Calculated properties

When Zr2PtS6 [P-31m] is calculated with PET-MAD-S 1.6+D3(BJ) (machine-learned potential), the volume per atom is 22 Å3/atom.
We ran DFT (r2SCAN) on Cs2Au2Hg [C2/c] and found that its theoretical Eg^dir (with SOC) is 0.36 eV.
We ran DFT-PBEsol on Ca3Bi2Sb [P63/mcm] and found that its bulk modulus K is 37 GPa.
When Ni3Ga2Sb4 [P-3m1] is calculated with r2SCAN+rVV10, the volume per atom is 20 Å3/atom.